Na2NpO6Pa (No. 14) / HSE06 / calculated least direct gap: 3.11 eV
Sr3Ga2O6 (I4/mmm) / HSE06 / calculated least direct gap: 3.55 eV